Computed values

[r2SCAN+rVV10] rhombohedral OsCsO3F3 (R3): total spin moment = 0.00 μB/formula unit
[r2SCAN+rVV10] HgCo(SeCN)4 (I-4) (remark: the magnetic order is undecided): magnetic moment = 3.00 μB per formula unit